DFT results

Within r²SCAN, Ca2Sr (P-3m1, No. 164) is found to have a conventional cell volume of 142.0 Å³ and a number of formula units Z of 1.
Within PBEsol, Cr2O3S3 (Cmmm, No. 65) is found to have a cell volume V (16 atoms) of 257.1 Å³.
GaN (P63/mmc) was studied in PET-OMAD-S (machine-learned potential), where its volume of the unit cell equals 38.55 Å³ and its number of atoms in the cell equals 4.
BeHg3Te4 (P-43m, No. 215) was studied in r²SCAN, where its volume of the conventional unit cell (Z = 1) equals 254.2 Å³.
Pb2In4AgLiSr2 (Amm2, No. 38) was studied in HSE03, where its volume of the unit cell equals 559.9 Å³, its number of atoms in the cell equals 20 and its volume per atom equals 28.00 Å³.
Within r2SCAN+rVV10, Bi2SiS5 (P-1, No. 2) is found to have a unit cell volume of 846.1 Å³ and a number of formula units Z of 4.
Within SCAN, ordered TlCuS0.5Te0.5 (Amm2, No. 38) is found to have a unit cell volume (12 atoms) of 325.8 Å³ and a volume per atom of 27.15 Å³.
CoAl2 (P4/mmm) was studied in HSE06, where its volume of the conventional unit cell (3 atoms) equals 43.27 Å³.
Within r²SCAN, V2Co3PtSi2 (Pm, No. 6) is found to have a unit cell volume (8 atoms) of 97.44 Å³.
Within PBEsol, Al3PtZr2 (Cmmm, No. 65) is found to have a unit cell volume (12 atoms) of 207.1 Å³.
Within r²SCAN, half-Heusler SnIrMn is found to have a unit cell volume (Z = 4) of 231.1 Å³.
V2MgO2F8 (C2/m, No. 12) was studied in LDA, where its unit-cell volume equals 340.7 Å³ and its number of formula units Z equals 2.
BiIn4As2Sb (P-4m2, No. 115) was studied in PBEsol, where its unit cell volume (Z = 1) equals 256.9 Å³ and its volume per atom equals 32.12 Å³.
MnZnF6 (Fm-3m, No. 225) was studied in HSE06, where its unit-cell volume (32 atoms) equals 445.4 Å³.
KLaSn2O6 (Imm2) was studied in PBEsol, where its cell volume (20 atoms) equals 265.3 Å³.
Ga4N3As (Cm, No. 8) was studied in HISS, where its unit cell volume (Z = 2) equals 216.9 Å³.
Within SevenNet-l3i5 (machine-learned potential), Ag2ClBr (P3m1, No. 156) is found to have a volume of the conventional unit cell of 118.7 Å³ and a number of formula units Z of 1.
Within r²SCAN, In2Mn2O7 (Fd-3m, No. 227) is found to have a unit-cell volume (Z = 8) of 917.8 Å³.
Zr2TaGe2 (P4/mbm) was studied in HSE06, where its conventional cell volume equals 182.3 Å³ and its number of formula units Z equals 2.
Within r²SCAN, ordered Ta0.75Nb0.25VO5 (Pm, No. 6) is found to have a unit cell volume (28 atoms) of 460.6 Å³ and a volume per atom of 16.45 Å³.
Within r²SCAN, Y2Au2Ga3 (C2/m) is found to have a volume of the unit cell of 278.3 Å³ and a number of formula units Z of 2.
TiCl3 (R32) was studied in PBE, where its cell volume (hexagonal axes, 24 atoms) equals 601.0 Å³.
CrW3 (Pm-3n, No. 223) was studied in rMS-RPBEl, where its conventional cell volume equals 119.4 Å³ and its number of formula units Z equals 2.
Within r²SCAN, Al2PtIrLa (P4/nmm, No. 129) is found to have a cell volume of 191.5 Å³ and a number of formula units Z of 2.